When the (11-20) surface of Ba2PtCu in R3m (8.9 Å film) is calculated with HISS, the density of states within about 0.2 eV of the Fermi energy is 0.714 states/eV per atom.

We ran optB86b-vdW on RhTi4 in R-3m, no. 166 and found that its density of states within about 0.2 eV of the Fermi energy is 1.121 states/eV per atom.

We ran GGA-PBEsol on SnRuCo2 in Fm-3m, no. 225 and found that its density of states within about 0.2 eV of the Fermi energy is 1.397 states/eV per atom, its avg. Fermi velocity vF is 2.209 10⁵ m/s, its spin polarisation near the Fermi level is -63.98 % and its highest spin magnetic moment among all atomic sites is 1.460 Bohr magnetons.

We ran HSE on Li3RhO4 in I4/mmm and found that its density of states within about 0.2 eV of the Fermi energy is 0.078 states/eV per atom, its spin polarisation near the Fermi level is -5.66 % and its highest spin magnetic moment among all atomic sites is 0.968 Bohr magnetons.

We ran HSE12s on Hg2SnPbAs4 in I-42m (on the lattice of Hg2SnGeAs4) and found that its density of states within about 0.2 eV of the Fermi energy is 0.045 states/eV per atom.

We ran mBEEF on Al3Ga2Ag(010) in C2/m, no. 12 (4.3 Å slab) (remark: doubtful) and found that its density of states within about 0.2 eV of the Fermi energy is 0.411 states/eV per atom.

When Ir4MoHf5 in P4/mmm, no. 123 is calculated with HISS, the density of states within about 0.2 eV of the Fermi energy is 0.436 states/eV per atom.

When SnZr3 in Cmcm, no. 63 (cell parameters taken from Ti3Sn) is calculated with GGA-PBEsol, the density of states within about 0.2 eV of the Fermi energy is 0.598 states/eV per atom.

When Pb2Si3C4Ge in I-4m2, no. 119 is calculated with revTPSS, the density of states within about 0.2 eV of the Fermi energy is 0.117 states/eV per atom.

When Mo3W2V3(010) in Immm, no. 71 (8.7 Å slab) is calculated with GGA-PBEsol, the density of states within about 0.2 eV of the Fermi energy is 0.762 states/eV per atom.

When zirconium tritelluride in P4/mmm, no. 123 is calculated with LDA (VWN) (remark: doubtful), the density of states within about 0.2 eV of the Fermi energy is 1.011 states/eV per atom and the avg. Fermi velocity vF is 4.192 10⁵ m/s.

When MnNiGa4 in P4/mmm is calculated with SCAN, the density of states within about 0.2 eV of the Fermi energy is 0.469 states/eV per atom, the spin polarisation near the Fermi level is -12.92 % and the highest spin magnetic moment among all atomic sites is 3.377 Bohr magnetons.

When VWS3Se in P3m1, no. 156 is calculated with optB88-vdW, the density of states within about 0.2 eV of the Fermi energy is 0.346 states/eV per atom, the spin polarisation near the Fermi level is -46.35 % and the highest spin magnetic moment among all atomic sites is 0.698 Bohr magnetons.

When delta-Ni2Al3 (+0.75% [0001]/[11-20] shear strain) is calculated with r²SCAN, the density of states within about 0.2 eV of the Fermi energy is 0.234 states/eV per atom, the E_strained − E_unstrained is 0.229 meV atom⁻¹ and the stress in shear is 0.740 GPa.

We ran r2SCAN+D3(BJ) on Pt2TaSSe5 in P3m1, no. 156 ((0001)-plane biaxial strain: +0.8%) and found that its density of states within about 0.2 eV of the Fermi energy is 0.252 states/eV per atom, its E_strained − E_unstrained is 1.503 meV atom⁻¹ and its average in-plane stress (σxx + σyy)/2 (tensile > 0) is 1.366 GPa.

When Zn2Pt2LaSr in P-3m1, no. 164 is calculated with PBEsol+SOC (remark: doubtful), the density of states within about 0.2 eV of the Fermi energy is 0.555 states/eV per atom.

When Cu2Ge in Fm-3m is calculated with WC, the density of states within about 0.2 eV of the Fermi energy is 0.374 states/eV per atom and the avg. Fermi velocity vF is 10.52 10⁵ m/s.

When ZrHf4N4 in I4/m, no. 87 is calculated with r2SCAN+SOC, the density of states within about 0.2 eV of the Fermi energy is 0.404 states/eV per atom.

We ran r²SCAN on GaAg2Sr in R-3m, no. 166 ([1-100] axis strained uniaxially by -0.8%) and found that its density of states within about 0.2 eV of the Fermi energy is 0.467 states/eV per atom, its avg. Fermi velocity vF is 7.059 10⁵ m/s, its E_strained − E_unstrained is 0.479 meV atom⁻¹ and its σ (uniaxial, tension positive) is -0.637 GPa.

We ran r²SCAN on L12 HfPt3 in Pm-3m and found that its density of states within about 0.2 eV of the Fermi energy is 0.059 states/eV per atom, its polycrystalline shear modulus in the Voigt-Reuss-Hill approximation is 120.8 GPa, its Hill Young's modulus EH is 312.3 GPa, its elastic stiffness coefficient c11 is 383.1 GPa, its elastic stiffness coefficient c12 is 185.7 GPa and its elastic stiffness coefficient c44 is 138.2 GPa.

We ran HISS on ZrRhGa in P63/mmc and found that its density of states within about 0.2 eV of the Fermi energy is 0.415 states/eV per atom and its relative energy E_rel (reference: P-62m structure) is 103.8 meV atom⁻¹.

We ran r2SCAN+rVV10 on AlCd3Ni4 in I4/mmm, no. 139 (cell parameters taken from Pd4Cd3Al) and found that its density of states within about 0.2 eV of the Fermi energy is 0.564 states/eV per atom.

We ran PBEsol+SOC on SnNi2Rh in P4/mmm, no. 123 and found that its density of states within about 0.2 eV of the Fermi energy is 1.072 states/eV per atom, its highest spin magnetic moment among all atomic sites is 0.210 Bohr magnetons and its highest atom-resolved orbital moment mL in absolute value is 0.018 Bohr magnetons.

We ran revTPSS on InAgZr2 in Cmmm, no. 65 and found that its density of states within about 0.2 eV of the Fermi energy is 0.892 states/eV per atom and its avg. Fermi velocity vF is 4.376 10⁵ m/s.

When Mg3Ni in Pm-3m, no. 221 is calculated with r²SCAN, the density of states within about 0.2 eV of the Fermi energy is 0.409 states/eV per atom, the avg. Fermi velocity vF is 7.687 10⁵ m/s, the polycrystalline shear modulus in the Voigt-Reuss-Hill approximation is 31.88 GPa, the Hill Young's modulus EH is 81.76 GPa, the elastic stiffness coefficient c11 is 78.46 GPa and the elastic stiffness coefficient c12 is 54.62 GPa.

When Ca2SiAl in Cmcm is calculated with HSE12s, the density of states within about 0.2 eV of the Fermi energy is 0.437 states/eV per atom.

We ran LDA on AlIn2Sb3 in Cm, no. 8 and found that its density of states within about 0.2 eV of the Fermi energy is 0.402 states/eV per atom.

We ran SCAN on InTiHf2C in P4/mmm, no. 123 and found that its density of states within about 0.2 eV of the Fermi energy is 0.658 states/eV per atom.

We ran rMS-RPBEl on CuZr2Hf in P4/mmm, no. 123 and found that its density of states within about 0.2 eV of the Fermi energy is 0.811 states/eV per atom and its avg. Fermi velocity vF is 2.835 10⁵ m/s.

When the (110) surface of Ni8P in I4/mmm (10.3 Å film) is calculated with r²SCAN, the density of states within about 0.2 eV of the Fermi energy is 1.038 states/eV per atom, the spin polarisation near the Fermi level is -57.09 % and the highest spin magnetic moment among all atomic sites is 0.574 Bohr magnetons.

We ran LDA on InLa2Ge(010) in Amm2, no. 38 (13.9 Å slab) and found that its density of states within about 0.2 eV of the Fermi energy is 1.013 states/eV per atom.

When alpha-dicobalt silicide(110) (7.3 Å slab) is calculated with r²SCAN, the density of states within about 0.2 eV of the Fermi energy is 0.516 states/eV per atom, the spin polarisation near the Fermi level is -39.54 % and the highest spin magnetic moment among all atomic sites is 1.716 Bohr magnetons.